First-principles data

| crystal | space group | theory | result |
|---|---|---|---|
| IrNi4Ag intermetallic | P3m1, #156 | MACE-MPA-0 (machine-learned potential) | unit cell volume (Z = 1) 77.04 Å³ |
| ZnPb3Ge5O14 | P321, #150 | r2SCAN | unit cell volume 312.6 Å³; number of formula units Z 1 |
| Y4PSe3 | I4/mmm, #139 | r2SCAN | unit cell volume 378.2 Å³; number of atoms in the cell 16 |
| IrSbTe | P213, #198 | r2SCAN+D4 | unit cell volume (12 atoms) 265.2 Å³ |
| Pd2Ni2Al | I4/mmm | PET-OMat-S (machine-learned potential) | unit cell volume (Z = 2) 131.7 Å³ |
| Hg2Mg5S7 | I-4m2 | PBEsol | unit cell volume (28 atoms) 653.3 Å³; volume per atom 23.33 Å³ |
| Mn2CoNi5 intermetallic | Pmmm, #47 | MEAM (force field) | unit cell volume (Z = 1) 90.22 Å³; volume per atom 11.28 Å³ |
| WTe2F | R-3m, #166 | PET-OMat-S (machine-learned potential) | unit cell volume (hexagonal axes, Z = 3) 276.1 Å³; volume per atom 23.01 Å³ |